DFT results

With r²SCAN+U, we obtain for double perovskite Nd$_2$CoMnO$_6$ (temp. 300 K) a cubic forces at classical thermal displacements percent of harmonic of 15, a four phonon percent of heat carrying phonons scattering of 4 and a tunnelling percent of conductivity of 7.
With DFT-r2SCAN, we obtain for La4SnGeN (Cmcm) an electrons per atom (filled shells, La 5d) of 1.8, a band centre from the Fermi level (filled shells, La 5d) of -2.19 eV, an electrons per atom (filled shells, La 4f) of 0.2, a band centre from the Fermi level (filled shells, La 4f) of -1.92 eV, an electrons per atom (filled shells, Sn 5s) of 1.4 and a band centre from the Fermi level (filled shells, Sn 5s) of -7.10 eV.